| formula | space group | functional | result |
|---|---|---|---|
| tetragonal AlInI4 | I-42m | HSE06+D3 | volume of the conventional unit cell (12 atoms) 490.1 Å³ |
| tetragonal AuRhZrSc | P4mm | r²SCAN | volume of the conventional unit cell 73.20 Å³; number of formula units Z 1; volume per atom 18.30 Å³ |
| hexagonal AlGaSc2O6 | P-6m2 | GGA-PBE | volume of the conventional unit cell (10 atoms) 109.9 Å³; volume per atom 10.99 Å³ |
| orthorhombic ZnHgMgSe3 | Imm2 | SevenNet-l3i5+D3(BJ) (machine-learned potential) | volume of the conventional unit cell (12 atoms) 312.1 Å³; volume per atom 26.01 Å³ |
| orthorhombic CuS2 | Pnnm | r²SCAN+D3(BJ) | volume of the conventional unit cell 96.18 Å³; number of atoms in the cell 6; volume per atom 16.03 Å³ |
| orthorhombic Ru2Sc3Ge3 | Cmcm | GGA-PBEsol | volume of the conventional unit cell 553.6 Å³; number of atoms in the cell 32; volume per atom 17.30 Å³ |
| hexagonal ZnAuAg | P-6m2 | r²SCAN | volume of the conventional unit cell (3 atoms) 49.59 Å³ |
| rhombohedral SnAs4 | R-3m | rev-vdW-DF2 | volume of the conventional unit cell (hexagonal axes) 326.8 Å³; number of atoms in the cell 15; volume per atom 21.79 Å³ |
| orthorhombic Hf6Te3Se | Amm2 | SCAN+rVV10 | volume of the conventional unit cell (20 atoms) 477.0 Å³ |
| tetragonal Tl2Y | I41/amd | r²SCAN | volume of the conventional unit cell (Z = 8) 642.7 Å³ |
| monoclinic In2TlRbI2Cl2 | P2/m | GGA-PBEsol | volume of the conventional unit cell 305.8 Å³; number of atoms in the cell 8; volume per atom 38.22 Å³ |
| LiScCu4 | F-43m | GGA-PBEsol | volume of the conventional unit cell (24 atoms) 326.3 Å³; volume per atom 13.59 Å³ |